Simulation summary

MgGa2Te4 in I422 was studied in r²SCAN+rVV10 shifted to the HSE06 gap, where its index of refraction at 589 nm for light polarized perpendicular to the c-axis equals 3.84 and its index of refraction along c at a wavelength of 589 nm equals 5.10.
TaPd in P4/nmm (under biaxial strain of +3% in the (001) plane) was studied in optB88-vdW, where its min. optical phonon freq. at Γ (imag. as negative) equals 116.8 cm-1.
SrBeO₂ in I4̄2d was studied in r2SCAN meta-GGA, where its shear modulus G equals 58 GPa and its Young's modulus E equals 151 GPa.
Within vdW-DF3-opt1, Hf₃Te₄ in R3̄m (remark: doubtful: it includes the strain energy of another functional's geometry) is found to have a ΔE_f of -0.51 eV per atom.
La₂NiIr₃ in R3̄m was studied in r2SCAN meta-GGA, where its ΔE_f equals -0.68 eV per atom.
Within N12, Hf2PbC in P63/mmc (+0.75% biaxial strain in the (0001) plane) is found to have a density of states N(E) averaged over approximately E_F ± 0.2 eV of 0.373 states/eV per atom, a strain energy per atom of 1.603 meV per atom and an average in-plane stress (tensile positive) of 2.169 GPa.
Within r²SCAN with HSE06 band edges, interstitial Y in YOF in P21/c (remark: further charges may be stable) is found to have a zero-phonon line for hole capture in charge state +2 of 3.93 eV, a Franck–Condon shift for hole capture at charge +2 of 1.03 eV, an average phonon energy for hole capture in charge state +2 of 57 meV, a lower bound on the electron–phonon coupling strength (Huang–Rhys S) for hole capture at defect charge +2 of 18.2, a classical activation energy for non-radiative capture of a hole by the defect with charge +2 of 2.04 eV and a peak emission energy E_em for hole capture at charge +2 (if radiative) of 2.90 eV.
Within r²SCAN+U, MgMo₂O₅ in Cmcm is found to have a ΔE_hull of 95 meV per atom and a volumetric mass density of 4.89 g cm⁻³.
CaPtZn2Ga in Imm2 was studied in r2SCAN meta-GGA, where its elastic stiffness constant C44 equals 21.6 GPa, its elastic stiffness constant C55 equals 23.9 GPa and its elastic stiffness constant C66 equals 26.2 GPa.
Ca₅Mg₄ in C2/m was studied in r2SCAN meta-GGA, where its abs. cross section per particle volume (small sphere in water, 400–700 nm) equals 46 μm²/μm³ and its abs. cross section per particle volume (small sphere in water, 700–1350 nm) equals 4.2 μm²/μm³.
Sr₃Ca in Imm2 was studied in r2SCAN meta-GGA, where its E_coh equals 1.87 eV per atom and its volumetric mass density equals 2.37 g cm⁻³.
Na2CaGe6O14 in C2 was studied in HSE06 hybrid DFT, where its calculated min. direct gap equals 4.99 eV and its calculated band gap including spin-orbit coupling equals 4.77 eV.
Selenium substituting for bromine (3-fold site) in Ba₄SbBr₅ in C2/m (1 out of 15) was studied in RS-DDH, where its calculated highest occupied to lowest unoccupied eigenvalue gap equals 1.552 eV, its net μ_spin per cell equals 1 μ_B and its maximum spin magnetic moment on a single atom equals 0.229 μ_B.
Within r2SCAN meta-GGA, Zr₂Pt₃ in Cmcm is found to have a ρ × λ (worst axis) of 19.5 ×10⁻¹⁶ Ω m².
Within CHGNet 0.3.0 (machine-learned potential), silver aluminum selenide in P3m1 (+0.75% axial strain in the [11̄00] direction) is found to have a strain energy per atom of 0.138 meV per atom and a uniaxial stress (tension positive) of 0.326 GPa.
Zn₂Ga₅Al₄ in P1̄ was studied in r2SCAN meta-GGA, where its EFG V_zz (Zn) equals -0.82 ×10²¹ V/m², its EFG asymmetry (Zn) equals 0.57, its abs(C_Q) for Zn equals 2.43 MHz and its highest-frequency Zn NQR line equals 0.690 MHz.
MnPd2PtO6 in Cmmm (+0.75% biaxial strain in the (001) plane) was studied in MACE-MPA-0 (machine-learned potential), where its min. optical phonon freq. at Γ (imag. as negative) equals 111.2 cm-1.
Within r2SCAN meta-GGA, YHf2N3 in Immm is found to have a volume per atom of 12.4 Å^3/atom.
Within r2SCAN meta-GGA, a 2D sheet of V₂CrS₆ in C2/m (thickness 1 layer) is found to have a workfunction of 6.01 eV.
Within r2SCAN meta-GGA, WPt₆In in P4/mmm (remark: metallic, and in good metals electrons carry most of the heat) is found to have a B/G of 2.84, a longitudinal wave velocity of 4.32 km s⁻¹, a sound velocity v_T (shear mode) of 2.11 km s⁻¹, an average sound velocity of 2.37 km s⁻¹, a Debye temperature θ_D of 282 K and a glass limit of κ_lat of 0.76 W/mK.
crystalline W₃Al in contact with a-Al₂O₃, with 7 interfacial O atoms per nm² was studied in r2SCAN meta-GGA (remark: a learned potential made the glass), where its vacuum work function of the separated metal slab equals 4.822 eV and its rigid work of separation equals 1.808 J/m^2.
Ca₃Ga₄O₉ in Cmm2 was studied in r2SCAN meta-GGA, where its NLO coefficient d_powder equals 0.41 pm/V, its d_max for E(2ω) ∥ E(ω) equals 0.59 pm/V and its Miller's delta equals 0.035 pm/V.
ThRuC₂ in Amm2 was studied in r²SCAN+rVV10, where its volumetric mass density equals 10.32 g cm⁻³, its energy relative to the most stable decomposition products equals 57 meV per atom, its E_coh equals 7.39 eV per atom and its electronic density of states at the Fermi level N(E_F) equals 0.20 per eV per atom.
amorphous Sb51Si13Te36 was studied in r²SCAN+rVV10 (remark: a learned potential made the glass; this method failed its lab check; its conductivities tend to be low), where its thermal conductivity at 300 K from Allen-Feldman theory equals 0.140 W/mK and its thermal diffusivity α at 300 K equals 0.118 mm²/s.